First-principles data

crystal	symmetry	functional	Re εr at 633 nm wavelength	ε″(633 nm)
IrCu₂	No. 12	r²SCAN	-3.9	25